First-principles data

With r2SCAN, we obtain for YV2Ga4 in I4/mmm, tetragonal a V/N of 16.6 A^3/atom. Calculations on Ni2FeNbO6 in R3 with PBE0 yield a theoretical energy gap of 3.96 eV.